Simulation summary

Within r²SCAN, B1 Fe1 (Cmcm, #63) (at 300 K) is found to have a median mean free path of heat-carrying phonons of 130 nm, a median group velocity vg of the heat carriers of 4.3 km s⁻¹ and a median phonon lifetime (heat-carrying modes) of 28 ps. Within r²SCAN, Ge1 Hf1 Ni1 (F-43m, #216) (at 300 K) is found to have a median mean free path of heat-carrying phonons of 120 nm, a median group velocity vg of the heat carriers of 2.8 km s⁻¹ and a median phonon lifetime (heat-carrying modes) of 37 ps. Within r²SCAN, IrSbP (P21/c) (at 600 K) is found to have a median mean free path of heat-carrying phonons of 83 nm, a median group velocity vg of the heat carriers of 2.8 km s⁻¹ and a median phonon lifetime (heat-carrying modes) of 28 ps. Within r²SCAN, Mg3Al2Si3O12 garnet (at 600 K) is found to have a median mean free path of heat-carrying phonons of 1.3 nm, a median group velocity vg of the heat carriers of 3.3 km s⁻¹ and a median phonon lifetime (heat-carrying modes) of 0.46 ps.